Calculated properties

crystal & symmetry & theory & remark & result \\
\hline
L12 Pd3Sc & - & GGA-PBEsol & - & unit-cell volume 61.32 Å³; number of atoms in the cell 4 \\
YInAl4N6 & Cm & GGA-PBE & - & unit-cell volume 297.6 Å³; number of formula units Z 2 \\
NaRhTe2 & P-3m1 & r²SCAN & - & unit-cell volume 100.4 Å³; number of formula units Z 1; volume per atom 25.11 Å³ \\
NiO4Sr3 & Pm-3m & GGA-PBEsol & not the ground state & unit-cell volume 121.1 Å³; number of atoms in the cell 8 \\
N2TaV & P-6m2 & GGA-PBEsol & - & unit-cell volume 38.38 Å³; number of formula units Z 1; volume per atom 9.596 Å³ \\
CoO6SbSr2 & P-1 & r²SCAN & - & unit-cell volume 123.9 Å³; number of formula units Z 1; volume per atom 12.39 Å³ \\
NbPtS2Se2 & C2/m & rVV10 & - & unit-cell volume 264.9 Å³; number of formula units Z 2; volume per atom 22.07 Å³ \\
cubic LaMn7O12 & - & r²SCAN & - & unit-cell volume (40 atoms) 414.8 Å³; volume per atom 10.37 Å³ \\